Calculated properties

| compound | space group | theory | formation enthalpy [eV per atom] |
|---|---|---|---|
| CoPd3Ru2 | R32 | SevenNet-0 (machine-learned potential) | 0.21 |